Simulation summary

When SmCuP2 (No. 139) is calculated with r2SCAN+SOC (remark: The undoped crystal's own electrons and holes change the coefficient by 10 μV/K or more up to 10²¹ per cm³ at 300 K, up to 10²¹ at 600 K and up to 10²¹ at 900 K, and the second set's often at heavier doping and lower temperature too. Those values, of which some even have their sign reversed, hang on the overlap, and on giving electrons and holes the same relaxation time. r2SCAN can close a real gap. In the DFT code and without spin-orbit coupling, HSE06 gives these bands no gap), the intrinsic Seebeck coefficient at 300 K is -1 μV/K, the intrinsic Seebeck coefficient at 600 K is -5 μV/K and the intrinsic Seebeck coefficient at 900 K is -9 μV/K.

We ran r2SCAN+rVV10 on Ba2BiSnS5 (No. 36) and found that its Ba 5d PDOS at E_F (states/eV/Ba atom) is 0.055, its Bi 6s PDOS at E_F (states/eV/Bi atom) is 0.002, its Bi 6p PDOS at E_F (states/eV/Bi atom) is 0.56, its Sn 5s PDOS at E_F (states/eV/Sn atom) is 0.15, its Sn 5p PDOS at E_F (states/eV/Sn atom) is 0.074 and its S 3p PDOS at E_F (states/eV/S atom) is 0.082.

We ran rev-vdW-DF2 on C16H22Br6F2As2Sn (No. 2) (remark: doubtful: the cell isn't fully relaxed) and found that its atomic volume is 13.8 Å³ per atom.

We ran r2SCAN meta-GGA on Ca2Mg3In2 (No. 12) and found that its magnitude of e²qQ/h at the In site is 202 MHz and its max. NQR freq. (In) is 33.4 MHz.